r2SCAN+D3(BJ)-ATM gives orthorhombic AlKRbF₅ (Pmmm, #47) a static relative permittivity of 4.9. GGA-PBEsol gives monoclinic Ag₂SiS₃ (C2/c, #15) (remark: doubtful) a static relative permittivity of 13.5. GGA-PBEsol predicts that rhombohedral cesium niobate (R3m, #160) has a static relative permittivity of 13.3. GGA-PBEsol gives MgHgS2 (R-3m) a static relative permittivity of 8.6. r²SCAN predicts that SrTb2O4 (Pnma) has a static relative permittivity of 20.1. r2SCAN+U, with HSE06's ε∞ predicts that monoclinic TiNa₃F₆ (P2₁/c, #14) has a static relative permittivity of 10.0.